DFT results

compound	symmetry	functional	result
Ce12Ni2Sn3	I4/mmm	r2SCAN	volume of the conventional unit cell 910.2 Å³; number of atoms in the cell 34
In2GaBi3	Cm, No. 8	HSE06	volume of the conventional unit cell 341.4 Å³; number of atoms in the cell 12
Sb3TeS2	P-3m1, No. 164	r2SCAN+D4	volume of the conventional unit cell (Z = 2) 335.2 Å³; volume per atom 27.93 Å³
Li2YPaSe4	P2/m, No. 10	r2SCAN	volume of the conventional unit cell (8 atoms) 187.6 Å³
CaPbSn	Cmcm, No. 63	r2SCAN	volume of the conventional unit cell 350.0 Å³; number of formula units Z 4
rock-salt VN	Fm-3m	LDA	volume of the conventional unit cell (8 atoms) 66.07 Å³; volume per atom 8.259 Å³
HfSSe	P3m1, No. 156	MACE-MPA-0+D3(BJ) (machine-learned potential)	volume of the conventional unit cell 68.22 Å³; number of atoms in the cell 3
ordered LiGeTa0.25Nb0.75O5	Pm, No. 6	SevenNet-l3i5 (machine-learned potential)	volume of the conventional unit cell 409.0 Å³; number of atoms in the cell 32
CoRhPt	C2/m	r2SCAN	volume of the conventional unit cell 162.7 Å³; number of atoms in the cell 12
CsMnBr3	P63/mmc, No. 194	RPBE	volume of the conventional unit cell 392.1 Å³; number of atoms in the cell 10
ordered PbS0.5Te0.5	Pm, No. 6	PET-OMAD-S (machine-learned potential)	volume of the conventional unit cell 124.0 Å³; number of atoms in the cell 4
Ti5AlSn2	I4/mcm	r2SCAN+D3(BJ)-ATM	volume of the conventional unit cell 568.4 Å³; number of formula units Z 4
ordered Hf0.5Ti0.5O2	P21212, No. 18	MACE-MPA-0 (machine-learned potential)	volume of the conventional unit cell 137.9 Å³; number of atoms in the cell 12; volume per atom 11.49 Å³
InTe	P63/mmc, No. 194	LDA	volume of the conventional unit cell 273.8 Å³; number of atoms in the cell 8; volume per atom 34.22 Å³
K3RbF8	Immm, No. 71	r2SCAN	volume of the conventional unit cell 405.8 Å³; number of formula units Z 2; volume per atom 16.91 Å³
Mg2ZnCdS3Se	Amm2	MACE-MPA-0 (machine-learned potential)	volume of the conventional unit cell 384.9 Å³; number of atoms in the cell 16; volume per atom 24.06 Å³
Li2PbMnCl6	R-3, No. 148	r2SCAN	volume of the conventional unit cell (hexagonal axes, 30 atoms) 722.0 Å³
delafossite AgCoO2	R-3m	r2SCAN+rVV10	volume of the conventional unit cell (hexagonal axes, Z = 3) 129.0 Å³
HfW4Si3C8	P3m1, No. 156	PBEsol	volume of the conventional unit cell (Z = 1) 194.1 Å³
K2BaCoO4	I-42m, No. 121	r2SCAN+U	volume of the conventional unit cell (Z = 2) 290.6 Å³
AuAsS	Pnma	HSE06	volume of the conventional unit cell 273.4 Å³; number of formula units Z 4
WRu4NiAl2	R-3m	HSE06	volume of the conventional unit cell (hexagonal axes, 24 atoms) 319.1 Å³
BaBiSe2F	P4/nmm, No. 129	r2SCAN+rVV10	volume of the conventional unit cell 267.8 Å³; number of atoms in the cell 10
GaAl6Sb7	I-4m2, No. 119	PBEsol	volume of the conventional unit cell 818.7 Å³; number of atoms in the cell 28; volume per atom 29.24 Å³
gamma-CuI	F-43m, No. 216	HSE06+D3	volume of the conventional unit cell (Z = 4) 212.2 Å³
Rb2Fe2OCl6	R-3m, No. 166	r2SCAN+U	volume of the conventional unit cell (hexagonal axes) 1159 Å³; number of formula units Z 3
Ag3PS4	Pmn21, No. 31	r2SCAN+rVV10	volume of the conventional unit cell (16 atoms) 333.8 Å³
Sc2RuSi	Fm-3m, No. 225	PBE	volume of the conventional unit cell (Z = 4) 272.5 Å³
LaB4	P4/mbm, No. 127	HSEsol	volume of the conventional unit cell 218.8 Å³; number of atoms in the cell 20
K2AgHgCl6	P21/c, No. 14	r2SCAN+rVV10	volume of the conventional unit cell (Z = 2) 532.4 Å³; volume per atom 26.62 Å³
ordered La4PtSeTe0.5S1.5	C2/m, No. 12	HISS	volume of the conventional unit cell (32 atoms) 895.2 Å³
BiSbTe3	R3m, No. 160	PBE+D3(BJ)	volume of the conventional unit cell (hexagonal axes) 487.0 Å³; number of atoms in the cell 15; volume per atom 32.47 Å³